{"compound": "RePt", "space_group": "Pmma", "method": "DFT-PBEsol", "density [g/cm3]": 21.68, "average distance from each atom to its closest neighbor [Å]": 2.687, "unit-cell parameter a [Å]": 4.430, "b lattice parameter [Å]": 2.725, "cell length c [Å]": 4.839, "avg. NN distance at the Re site (12 neighbors) [Å]": 2.741}
{"compound": "Lu5IrSb2", "space_group": "I4/mcm", "method": "DFT-r2SCAN", "magnetic moment [Bohr magnetons per atom]": 0.00}
{"compound": "HfAl3B8", "space_group": "P6/mmm", "method": "PET-OMAD-S (machine-learned potential)", "K_0 [GPa]": 192}
{"compound": "LaSCl", "space_group": "P4/nmm", "method": "HSE06@PBE", "theoretical direct band gap [eV]": 4.603}